Task: estimate the r²SCAN result for Zr2PdSb3 (space group P-4m2, tetragonal).
Answer: electrons per atom (filled shells, Zr 4d) 3.1, band centre from the Fermi level (filled shells, Zr 4d) -2.11 eV, electrons per atom (filled shells, Pd 4d) 9.3, band centre from the Fermi level (filled shells, Pd 4d) -3.18 eV, electrons per atom (filled shells, Sb 5s) 1.6 and band centre from the Fermi level (filled shells, Sb 5s) -9.35 eV

Task: estimate the r²SCAN result for SrNi2RhGa4 (space group R-3m).
Answer: electrons per atom (filled shells, Ga 4p) 2.3 and band centre from the Fermi level (filled shells, Ga 4p) -3.37 eV